MnNi$_{3}$Na$_{2}$O$_{8}$ (C2/m, #12) was studied in DFT-r2SCAN, where its net moment equals 5.00 μB/formula unit.
Within DFT-r2SCAN, Hg$_{2}$Cs$_{3}$F$_{7}$ (I4/mmm, #139) is found to have a net moment of 0.00 μB/formula unit.
Within DFT-HSE06, cesium bismuthide (Cs$_{3}$Bi) (Pm$\bar{3}$m, #221) is found to have a net moment of 0.00 μB/formula unit.
Within DFT-r2SCAN, Ni$_{2}$P$_{3}$O$_{10}$ (P2$_{1}$/m, #11) is found to have a net moment of 0.00 μB/formula unit.